Computed values

## trigonal SrAs2O6(10-10) slab (space group P-31m, no. 162), terminated by 2 O over As, from the bulk band edges
HSE06 hybrid DFT results
surface electron affinity: 4.24 eV

## ordered InTe0.125S0.25Se0.625, Se_S^0 defect (site 2 of 2) in a sheet, 32-atom cell
HISS results
remark: doubtful
electron affinity: 4.00 eV

## orthorhombic RbGd2CuSe4(001) slab (space group Cmcm, no. 63), terminated by RbCuSe over Se, from the bulk band edges
r2SCAN+rVV10 results
surface electron affinity: 3.03 eV

## ZrTi2Se6, V_Ti^0 defect in a sheet, 27-atom cell
r2SCAN+D3(BJ) results
remark: doubtful
electron affinity: 5.23 eV